Calculated properties

crystal & symmetry & case & functional & result \\
\hline
AgBI4 & I-4 & temperature: 300, bands: hse06, carriers: holes, doping: 19 & strained cells' levels (r2SCAN, without spin-orbit coupling) & DP constant for holes 1.5 eV \\
Ho2SeS2 & Immm & - & DFT (r2SCAN) & DP constant for holes 2.3 eV; peak p-type ZT at 300 K with an assumed lattice thermal conductivity 0.40; μh (AMSET, 300 K, second-best axis) 26 cm²/Vs; fraction of hole scattering due to polar phonons in the pure crystal at 300 K 97 %; hole conductivity σp from AMSET (10¹⁹ holes/cm³, 300 K) 58 S/cm; hole mobility at p = 10¹⁹ cm⁻³ and 300 K (AMSET) 36 cm²/Vs \\
ZnLi4N2 & R-3m & - & strained cells' levels (r2SCAN, without spin-orbit coupling) & DP constant for holes 2.2 eV \\
GeP2 & Pnma & temperature: 300, bands: hse06, carriers: holes, doping: 19 & strained cells' levels (r2SCAN, without spin-orbit coupling) & DP constant for holes 2.1 eV \\